Computed values

SrCaSi in #216
functional: rSCAN
calculated energy band gap: 0.6 eV

Ba₂IrO₄ in #123
functional: DFT-r2SCAN
E_f: -2.1 eV per atom

ZnCrF₆ in #148
functional: HISS
largest atomic spin magnetic moment: 1.730 Bohr magnetons

CdHgZn₂S₄ in #121
functional: PET-MAD-S 1.6 (machine-learned potential)
remark: without LO-TO splitting
highest-frequency Γ mode without LO–TO splitting: 308 cm^-1